Calculated properties

Zr6ZnS2 (space group Pnnm); r2SCAN; formation energy relative to the convex hull 0.0 meV per atom; cohesion energy 5.54 eV per atom; electronic density of states at the Fermi level N(E_F) 0.69 per eV per atom; band value of the electronic specific heat coefficient 14.67 mJ/(mol K²); mass density 6.41 g/cc
V6InSn (space group Pm-3); r2SCAN; formation energy relative to the convex hull 26 meV per atom; cohesion energy 4.28 eV per atom; electronic density of states at the Fermi level N(E_F) 0.86 per eV per atom; band value of the electronic specific heat coefficient 16.16 mJ/(mol K²); mass density 7.01 g/cc; energy of formation including the spin-orbit interaction -0.068 eV per atom
LaCuAgIn (space group F-43m); r2SCAN; formation energy relative to the convex hull 85 meV per atom; cohesion energy 3.60 eV per atom; electronic density of states at the Fermi level N(E_F) 0.35 per eV per atom; band value of the electronic specific heat coefficient 3.32 mJ/(mol K²); mass density 8.09 g/cc
Y2RuGa3 (space group P63/mmc); r2SCAN; formation energy relative to the convex hull 0.0 meV per atom; cohesion energy 4.55 eV per atom; electronic density of states at the Fermi level N(E_F) 0.37 per eV per atom; band value of the electronic specific heat coefficient 5.22 mJ/(mol K²); mass density 7.28 g/cc
Sc3Zn2Al (space group P4/mmm); r2SCAN; formation energy relative to the convex hull 0.0 meV per atom; cohesion energy 3.54 eV per atom; electronic density of states at the Fermi level N(E_F) 0.72 per eV per atom; band value of the electronic specific heat coefficient 10.14 mJ/(mol K²); mass density 4.32 g/cc
ScNiSn (space group Pnma); r2SCAN; formation energy relative to the convex hull 0.0 meV per atom; cohesion energy 4.63 eV per atom; electronic density of states at the Fermi level N(E_F) 0.44 per eV per atom; band value of the electronic specific heat coefficient 3.15 mJ/(mol K²); mass density 6.84 g/cc; energy of formation including the spin-orbit interaction -0.647 eV per atom
Sb3As2 (space group R-3m); r²SCAN+rVV10; formation energy relative to the convex hull 78 meV per atom; cohesion energy 2.83 eV per atom; electronic density of states at the Fermi level N(E_F) 0.45 per eV per atom; band value of the electronic specific heat coefficient 5.25 mJ/(mol K²); mass density 6.84 g/cc; energy of formation including the spin-orbit interaction 0.072 eV per atom
KPdTl (space group P21/m); r2SCAN; formation energy relative to the convex hull 0.0 meV per atom; cohesion energy 2.58 eV per atom; electronic density of states at the Fermi level N(E_F) 0.25 per eV per atom; band value of the electronic specific heat coefficient 1.74 mJ/(mol K²); mass density 6.56 g/cc; energy of formation including the spin-orbit interaction -0.261 eV per atom
CaFe2Al (space group Pmma); r2SCAN; formation energy relative to the convex hull 142 meV per atom; cohesion energy 3.79 eV per atom; electronic density of states at the Fermi level N(E_F) 0.59 per eV per atom; band value of the electronic specific heat coefficient 5.56 mJ/(mol K²); mass density 4.05 g/cc
TaSi2 (space group I4/mmm); r2SCAN; formation energy relative to the convex hull 82 meV per atom; cohesion energy 6.14 eV per atom; electronic density of states at the Fermi level N(E_F) 0.26 per eV per atom; band value of the electronic specific heat coefficient 1.83 mJ/(mol K²); mass density 9.05 g/cc; energy of formation including the spin-orbit interaction -0.377 eV per atom [measured: TaSi2 (P6222): Sommerfeld coefficient = 3.21 mJ/(mol K²) (low-temperature specific heat), density = 9.14 g/cm³ (given as specific gravity), formation enthalpy = -27.9 kcal/mol (298 K)]
Ca2ZnAl2 (space group C2/m); r2SCAN; formation energy relative to the convex hull 45 meV per atom; cohesion energy 2.85 eV per atom; electronic density of states at the Fermi level N(E_F) 0.60 per eV per atom; band value of the electronic specific heat coefficient 7.15 mJ/(mol K²); mass density 2.75 g/cc
Nb2Pd9Pt (space group P4/mmm); r2SCAN; formation energy relative to the convex hull 63 meV per atom; cohesion energy 4.95 eV per atom; electronic density of states at the Fermi level N(E_F) 0.34 per eV per atom; band value of the electronic specific heat coefficient 9.5 mJ/(mol K²); mass density 12.18 g/cc; energy of formation including the spin-orbit interaction -0.329 eV per atom
La2NiGe (space group Pnma); r2SCAN; formation energy relative to the convex hull 1 meV per atom; cohesion energy 4.78 eV per atom; electronic density of states at the Fermi level N(E_F) 0.58 per eV per atom; band value of the electronic specific heat coefficient 5.52 mJ/(mol K²); mass density 6.70 g/cc
LaNi2Ga2 (space group P4/nmm); r2SCAN; formation energy relative to the convex hull 9 meV per atom; cohesion energy 4.35 eV per atom; electronic density of states at the Fermi level N(E_F) 0.69 per eV per atom; band value of the electronic specific heat coefficient 8.10 mJ/(mol K²); mass density 7.58 g/cc
Nb4GaC2P (space group P-6m2); r2SCAN; formation energy relative to the convex hull 15 meV per atom; cohesion energy 6.64 eV per atom; electronic density of states at the Fermi level N(E_F) 0.35 per eV per atom; band value of the electronic specific heat coefficient 6.64 mJ/(mol K²); mass density 7.31 g/cc
Zr2FePt9 (space group P4/mmm); r2SCAN; formation energy relative to the convex hull 3 meV per atom; cohesion energy 6.44 eV per atom; electronic density of states at the Fermi level N(E_F) 0.35 per eV per atom; band value of the electronic specific heat coefficient 9.7 mJ/(mol K²); mass density 17.53 g/cc; energy of formation including the spin-orbit interaction -0.814 eV per atom